Ni12GeB5 (Immm, #71) by r2SCAN meta-GGA => nickel 3d density of states at the Fermi energy per eV per nickel atom 0.57, germanium 4s density of states at the Fermi energy per eV per germanium atom 0.038, germanium 4p density of states at the Fermi energy per eV per germanium atom 0.46, boron 2p density of states at the Fermi energy per eV per boron atom 0.24
LaPtAuCd2 (I4mm, #107) by r2SCAN meta-GGA => lanthanum 5d density of states at the Fermi energy per eV per lanthanum atom 0.89, lanthanum 4f density of states at the Fermi energy per eV per lanthanum atom 0.11, platinum 5d density of states at the Fermi energy per eV per platinum atom 0.19, gold 5d density of states at the Fermi energy per eV per gold atom 0.066, cadmium 4d density of states at the Fermi energy per eV per cadmium atom 0.006
HgV4O10 (C2/m) by r²SCAN+U => mercury 5d density of states at the Fermi energy per eV per mercury atom 0.00, vanadium 3d density of states at the Fermi energy per eV per vanadium atom 0.22, oxygen 2p density of states at the Fermi energy per eV per oxygen atom 0.023
Ni2RuRh5 (I4/mmm, #139) by r2SCAN meta-GGA => nickel 3d density of states at the Fermi energy per eV per nickel atom 0.63, ruthenium 4d density of states at the Fermi energy per eV per ruthenium atom 1.07, rhodium 4d density of states at the Fermi energy per eV per rhodium atom 0.80
Zr4Ir3Pt (Pm, #6) by r2SCAN meta-GGA => zirconium 4d density of states at the Fermi energy per eV per zirconium atom 0.92, iridium 5d density of states at the Fermi energy per eV per iridium atom 0.29, platinum 5d density of states at the Fermi energy per eV per platinum atom 0.19
NbV2Ga4 (I4/mmm, #139) by r2SCAN meta-GGA => niobium 4d density of states at the Fermi energy per eV per niobium atom 1.19, vanadium 3d density of states at the Fermi energy per eV per vanadium atom 0.68, gallium 4s density of states at the Fermi energy per eV per gallium atom 0.020, gallium 4p density of states at the Fermi energy per eV per gallium atom 0.070
Sr2RhPt3As4 (P-4m2) by r2SCAN meta-GGA => strontium 4d density of states at the Fermi energy per eV per strontium atom 0.36, rhodium 4d density of states at the Fermi energy per eV per rhodium atom 1.22, platinum 5d density of states at the Fermi energy per eV per platinum atom 0.45, arsenic 4s density of states at the Fermi energy per eV per arsenic atom 0.073, arsenic 4p density of states at the Fermi energy per eV per arsenic atom 0.48
La2Rh3Pt (R-3m, #166) by r2SCAN meta-GGA => lanthanum 5d density of states at the Fermi energy per eV per lanthanum atom 0.41, lanthanum 4f density of states at the Fermi energy per eV per lanthanum atom 0.062, rhodium 4d density of states at the Fermi energy per eV per rhodium atom 0.56, platinum 5d density of states at the Fermi energy per eV per platinum atom 0.35
Ba3Pd3Au (C2/m, #12) by r2SCAN meta-GGA => barium 5d density of states at the Fermi energy per eV per barium atom 0.29, palladium 4d density of states at the Fermi energy per eV per palladium atom 0.11, gold 5d density of states at the Fermi energy per eV per gold atom 0.064
cubic Laves phase TiCr2 by r2SCAN meta-GGA => titanium 3d density of states at the Fermi energy per eV per titanium atom 0.30, chromium 3d density of states at the Fermi energy per eV per chromium atom 0.47
LaAu2Zn (Cmcm) by r2SCAN meta-GGA => lanthanum 5d density of states at the Fermi energy per eV per lanthanum atom 1.26, lanthanum 4f density of states at the Fermi energy per eV per lanthanum atom 0.15, gold 5d density of states at the Fermi energy per eV per gold atom 0.074, zinc 3d density of states at the Fermi energy per eV per zinc atom 0.011
Co2O3F (Cmcm, #63) by r²SCAN+U => cobalt 3d density of states at the Fermi energy per eV per cobalt atom 0.020, oxygen 2p density of states at the Fermi energy per eV per oxygen atom 0.025, fluorine 2p density of states at the Fermi energy per eV per fluorine atom 0.002
PdIrTe6 (R-3) by r²SCAN+rVV10 => palladium 4d density of states at the Fermi energy per eV per palladium atom 0.30, iridium 5d density of states at the Fermi energy per eV per iridium atom 0.45, tellurium 5s density of states at the Fermi energy per eV per tellurium atom 0.032, tellurium 5p density of states at the Fermi energy per eV per tellurium atom 0.48
Y3Rh2Pd (P4/mmm, #123) by r2SCAN meta-GGA => yttrium 4d density of states at the Fermi energy per eV per yttrium atom 0.47, rhodium 4d density of states at the Fermi energy per eV per rhodium atom 0.50, palladium 4d density of states at the Fermi energy per eV per palladium atom 0.16
CaZnGaAl2 (I4mm, #107) by r2SCAN meta-GGA => calcium 3d density of states at the Fermi energy per eV per calcium atom 0.23, zinc 3d density of states at the Fermi energy per eV per zinc atom 0.008, gallium 4s density of states at the Fermi energy per eV per gallium atom 0.009, gallium 4p density of states at the Fermi energy per eV per gallium atom 0.17, aluminum 3p density of states at the Fermi energy per eV per aluminum atom 0.16
La6As5F (C2/m, #12) by r²SCAN+rVV10 => lanthanum 5d density of states at the Fermi energy per eV per lanthanum atom 0.49, lanthanum 4f density of states at the Fermi energy per eV per lanthanum atom 0.067, arsenic 4s density of states at the Fermi energy per eV per arsenic atom 0.001, arsenic 4p density of states at the Fermi energy per eV per arsenic atom 0.064, fluorine 2p density of states at the Fermi energy per eV per fluorine atom 0.024